Simulation summary

YIn (#63); r²SCAN; E_hull: 0.0 meV per atom; cohesive energy: 3.88 eV/atom; density of states at the Fermi level: 0.62 per eV per atom; bare Sommerfeld coefficient: 2.90 mJ/(mol K²); crystallographic density Dx: 5.97 g/cc
84.9SnO2·3.8Al2O3·3.8In2O3·7.5ZnO glass; r2SCAN+rVV10 (remark: a learned potential made the glass); phonon contribution to the entropy at room temperature: 2.35 k_B per atom; zero-point energy: 69.3 meV per atom
SrPF (#63); r²SCAN; E_hull: 26 meV per atom; cohesive energy: 4.59 eV/atom; density of states at the Fermi level: 0.14 per eV per atom; bare Sommerfeld coefficient: 0.96 mJ/(mol K²); crystallographic density Dx: 3.97 g/cc
Zr2CoAg (P4/mmm); r²SCAN; E_hull: 80 meV per atom; cohesive energy: 4.88 eV/atom; density of states at the Fermi level: 0.75 per eV per atom; bare Sommerfeld coefficient: 7.08 mJ/(mol K²); crystallographic density Dx: 7.92 g/cc
SrCuPuO5 (#15); r²SCAN; E_hull: 132 meV per atom; cohesive energy: 5.22 eV/atom; density of states at the Fermi level: 0.06 per eV per atom; bare Sommerfeld coefficient: 1.20 mJ/(mol K²); crystallographic density Dx: 6.60 g/cc; SOC-corrected formation energy: -2.393 eV/atom
YSc4GaN6 (#164); r²SCAN; lowest ω_opt(Γ) (< 0 if imaginary): 51.20 cm-1; linear CTE α_avg (300 K): 9.222 10⁻⁶/K; Grüneisen parameter at room temperature: 2.036; Cp (300 K): 237.5 J/(mol K); S(298.15 K): 220.4 J/(mol K)
AlSi8S (#164); r2SCAN+rVV10, harmonic, at constant volume; isochoric heat capacity at 298 K from r2SCAN harmonic lattice dynamics: 199 J/(mol K)
ZnNi5 (#189); PBEsol+DMFT; electronic specific-heat coefficient γ: 79.62 mJ/(mol K²)